{"compound": "gallium(II) oxide", "space_group": "Immm, orthorhombic", "method": "DFT (LDA)", "conventional cell volume [Å³]": 104.4, "number of atoms in the cell": 8, "volume per atom [Å³]": 13.05}
{"compound": "CaSc6Bi3", "space_group": "P4mm, tetragonal", "method": "DFT (r2SCAN)", "cell volume [Å³]": 269.4, "number of formula units Z": 1, "volume per atom [Å³]": 26.94}
{"compound": "Ta2SiGe", "space_group": "Amm2, orthorhombic", "method": "optB88-vdW", "remark": "doubtful: it relaxed to a cell whose proportions differ from the given one's by over 8%", "volume of the unit cell [Å³]": 131.2, "number of formula units Z": 2, "volume per atom [Å³]": 16.40}
{"compound": "Sc2TaFe", "space_group": "Imm2", "method": "OFR2", "volume of the conventional unit cell [Å³]": 142.6, "number of formula units Z": 2}
{"compound": "NbMoNi2Co4", "space_group": "Cmmm", "method": "DFT-PBEsol", "conventional cell volume (Z = 2) [Å³]": 183.5}
{"compound": "magnesium hafnate", "space_group": "R3c, rhombohedral", "method": "PBE0", "volume of the unit cell (hexagonal axes) [Å³]": 341.4, "number of atoms in the cell": 30}
{"compound": "SbPO2Cl6", "space_group": "P21/c, monoclinic", "method": "r2SCAN+rVV10", "unit cell volume [Å³]": 978.4, "number of formula units Z": 4, "volume per atom [Å³]": 24.46}
{"compound": "Ga2V2O7", "space_group": "C2/c, monoclinic", "method": "r2SCAN+U", "cell volume (Z = 4) [Å³]": 524.5}
{"compound": "Zn3Ga", "space_group": "Pm-3m", "method": "DFT-PBEsol", "unit cell volume [Å³]": 59.64, "number of formula units Z": 1, "volume per atom [Å³]": 14.91}
{"compound": "Li2LaAlSe4", "space_group": "I-42m, tetragonal", "method": "DFT (r2SCAN)", "unit-cell volume (16 atoms) [Å³]": 367.4}
{"compound": "Cs2LiLuCl6", "space_group": "Fm-3m, cubic", "method": "DFT (r2SCAN)", "volume of the conventional unit cell (Z = 4) [Å³]": 1126}
{"compound": "In8As5Sb3", "space_group": "Cm, monoclinic", "method": "DFT-PBE", "cell volume V [Å³]": 1019, "number of formula units Z": 2}